DFT results

We ran DFT-LDA on MoAl3B8 (space group Fmmm) and found that its R(58.4 nm) from TDDFT is 37.1 %, its R(30.4 nm) from TDDFT is 0.76 %, its inverse absorption coefficient α⁻¹ at 58.4 nm from time-dependent density functional theory is 9.7 nm and its inverse absorption coefficient α⁻¹ at 30.4 nm from time-dependent density functional theory is 34.2 nm.

When LiMg2AlO4 (space group Cmmm, No. 65) is calculated with DFT (r2SCAN), the R(58.4 nm) from TDDFT is 27.7 %, the R(30.4 nm) from TDDFT is 0.67 %, the inverse absorption coefficient α⁻¹ at 58.4 nm from time-dependent density functional theory is 5.5 nm and the inverse absorption coefficient α⁻¹ at 30.4 nm from time-dependent density functional theory is 26.0 nm.

When ThPb (space group Fm-3m, No. 225) is calculated with DFT-LDA, the R(58.4 nm) from TDDFT is 1.9 %, the R(30.4 nm) from TDDFT is 0.69 %, the inverse absorption coefficient α⁻¹ at 58.4 nm from time-dependent density functional theory is 17.8 nm and the inverse absorption coefficient α⁻¹ at 30.4 nm from time-dependent density functional theory is 21.1 nm.

When Ba3Al4Si (space group P6_3mc, No. 186) is calculated with DFT (r2SCAN), the R(58.4 nm) from TDDFT is 2.5 %, the R(30.4 nm) from TDDFT is 0.34 %, the inverse absorption coefficient α⁻¹ at 58.4 nm from time-dependent density functional theory is 16.7 nm and the inverse absorption coefficient α⁻¹ at 30.4 nm from time-dependent density functional theory is 96.7 nm.